- strontium ruthenium oxide SrRu2O6 (P-31m): r²SCAN magnetic moment 0.00 μB/formula unit
- lithium chromium protactinium oxide Li4CrPaO6 (C2): r2SCAN+U magnetic moment per formula unit 0.00 μB
- lanthanum lutetium nickel oxide La2LuNiO6 (P21/c): r²SCAN (remark: the magnetic order is undecided) magnetic moment per formula unit 0.00 μB
- manganese iron tin antimonide Mn3FeSnSb3 (C2/c): r²SCAN net moment per formula unit 13.38 μB
- cerium iron silicide CeFeSi3 (I4mm): r²SCAN (remark: the magnetic order is undecided) net moment per formula unit 0.00 μB
- europium tin nitride EuSnN2 (P3m1): GGA-PBE (remark: another spin order may be lower) total spin moment 6.63 μB per formula unit
- lanthanum manganese zinc nitride La6MnZnN2 (I4/mmm): GGA-PBEsol (remark: another spin order may be lower) net moment 3.44 μB per formula unit
- ZnAlPSe (R3m): r²SCAN total magnetic moment 0.00 μB/formula unit